{"formula": "Ti4Mn3Co", "sg": "Pmmm", "xc": "r²SCAN", "wavelength at the reflectance minimum [nm]": 480, "reflectivity at the dip [%]": 46}
{"formula": "lithium platinum oxide (Li8PtO6)", "sg": "#148", "case": "Mn_{Li} (12-fold site), x_Mn = 6.25%", "xc": "N12", "calculated widest band gap in the vicinity of the Fermi level [eV]": 1.409, "calculated ε(lowest unoccupied) − ε(highest occupied) [eV]": 1.409}
{"formula": "MgAgAl3 intermetallic", "sg": "#2", "xc": "r²SCAN", "color coordinate L*": 92, "CIE a*": 0.00, "b* (CIELAB color)": -1, "C* (CIELAB color)": 1}
{"formula": "potassium zinc fluoride (K2ZnF4)", "sg": "#139", "xc": "r²SCAN", "calculated energy gap [eV]": 5.06}
{"formula": "BaAg6Zn6 intermetallic", "sg": "#71", "xc": "r²SCAN", "N_5d(EF) of Ba in states/(eV·Ba atom)": 1.01, "N_4d(EF) of Ag in states/(eV·Ag atom)": 0.044, "N_3d(EF) of Zn in states/(eV·Zn atom)": 0.007}
{"formula": "Sc2GeO2", "sg": "#139", "xc": "r²SCAN", "net magnetization [μ_B/atom]": 0.00}
{"formula": "Hf3NiZn2Al3 intermetallic", "sg": "#189", "xc": "r²SCAN", "mean Bader basin volume V_Bader of Hf [Å^3]": 15.3, "mean Bader basin volume V_Bader of Ni [Å^3]": 24.2, "mean Bader basin volume V_Bader of Zn [Å^3]": 22.4, "mean Bader basin volume V_Bader of Al [Å^3]": 10.5}
{"formula": "K3Lu(PO4)2", "sg": "P21/m", "xc": "r²SCAN", "bulk modulus K [GPa]": 61}